DFT results

At the PET-OMAD-S (machine-learned potential) level, orthorhombic Ca₄TeSeF₄ (Cmmm) (+2% biaxial strain in the (001) plane) shows a lowest optical phonon at the zone centre (negative if imaginary) of -67.59 cm⁻¹.
According to r2SCAN shifted to the HSE06 gap+SOC, rhombohedral Cs-K-Zn-Bi compound Cs₂K₂ZnBi₂ (R-3m) has a refractive index at long wavelengths of 2.54, an electronic permittivity of 6.46, a refractive index at 589 nm of 3.13, a birefringence at long wavelengths of 0.568, a birefringence at 589 nm of 1.018 and an onset of direct absorption at 1 per μm of 1.41 eV.
According to DFT (PBEsol), a neutral Al-on-Pt antisite (next to 6 Al and 2 Cu) in Pt2CuAl3 (P-4m2) (24-atom cell, from the pure elements) has a defect formation energy of 2.32 eV.
According to r2SCAN meta-GGA, monoclinic Al₄GeO₈ (C2/m) has a highest phonon frequency of 947 cm-1, a highest longitudinal phonon frequency at gamma of 947 cm-1, a mean phonon frequency of 489 cm-1, a Debye temperature of the mean phonon frequency of 937 K, a widest phonon gap of 0 cm-1 and a zero point energy of 90.9 meV/atom.
According to r2SCAN meta-GGA, monoclinic aluminum tantalate (C2/m) (at 600 K) has a frequency below which heat is carried (50%) of 66 cm-1 and a frequency below which heat is carried (90%) of 202 cm-1.
At the r2SCAN meta-GGA level, tetragonal CdZnSi₂P₄ (I-4) (at 600 K) shows a lattice thermal conductivity within one 100 nm grain (a) of 3.0 W/(m K), a lattice thermal conductivity within one 100 nm grain (b) of 3.0 W/(m K) and a lattice thermal conductivity within one 100 nm grain (c) of 2.7 W/(m K).
According to r2SCAN+rVV10, monoclinic thallium bismuth neptunium sulfide Tl₃BiNp₂S₆ (C2/m) has a sizes of spin moments (with spin-orbit coupling, Np) of 3.41 μB.
According to r2SCAN+rVV10, cubic palladium vanadium telluride Pd₃VTe₄ (P-43m) has a colour CIELAB (L*) of 69, a colour CIELAB (a*) of -1, a colour CIELAB (b*) of 2 and a colour CIELAB (C*) of 2.
According to r2SCAN shifted to the HSE06 gap, monoclinic Ba₅Ge₂N₆ (C2/c) has a refractive index at 589 nm (perpendicular to the ab plane) of 2.54, a refractive index at 589 nm (along a) of 2.55 and a refractive index at 589 nm (along b) of 2.60.
According to r2SCAN+U, monoclinic dysprosium molybdenum oxide Dy₅Mo₂O₁₂ (C2) has a distance to the next valence band of its spin of 0.79 eV.
At the r2SCAN meta-GGA level, HoTaO4 (P2/c) (at 600 K) shows a frequency below which heat is carried in 100 nm grains (50%) of 83 cm-1 and a frequency below which heat is carried in 100 nm grains (90%) of 456 cm-1.
At the HSE06 hybrid DFT level, the (010) surface of Ta3W2Mo2 (P-1) (11.9 Å film) (remark: doubtful: it includes the strain energy of another functional's geometry) shows a surface energy of 3.54 J/m2.